1. In2Cs3Br9 (P63/mmc): r²SCAN+rVV10 formation energy from the elements -1.54 eV atom⁻¹
2. CaSr2BaTe4 (P2/m), -0.5% isotropic strain within the (100) plane: DFT (r2SCAN) lowest optical phonon frequency at Γ (imaginary shown as negative) 48.60 cm⁻¹, average high-frequency dielectric constant 5.501, orientationally averaged refractive index in the long-wavelength limit 2.345
3. As2SeS2 (P21/c), arsenic vacancy defect, lattice site 4e (0.29, 0.67, 0.98), growth environment where the defect forms most readily: r²SCAN+rVV10 with HSE06 band edges formation energy in the -3 charge state with the Fermi level at the valence band maximum 5.28 eV
4. LaVSi3 (P63/mmc): DFT (r2SCAN) total magnetic moment per atom 0.00 μ_B/atom
5. Al0.375Ga0.625As/Si0.03125Ge0.96875 heterostructure grown on Ge(110): HSE06 + SOC VBM of Al0.375Ga0.625As relative to Si0.03125Ge0.96875 -0.827 eV, calculated band gap E_g of Al0.375Ga0.625As 1.813 eV, calculated band gap E_g of Si0.03125Ge0.96875 0.724 eV
6. Ti4CN3 (R-3m), (01-15) facet, top layer half a layer of Ti, then N, Ti, N, Ti and C and, on the other side, top layer half a layer of Ti, then N, Ti and C: DFT (r2SCAN) average surface energy 2.10 J m⁻², directionally averaged mean tensile surface stress f 1.9 N/m
7. SnSiGe2 (R3m), under 2 GPa pressure: DFT (r2SCAN) volume change -2.809 %
8. P41212 SiO2(100) on R-3c Al2O3(01-12), fit 3: r²SCAN+rVV10 minimum interfacial distance 1.62 Å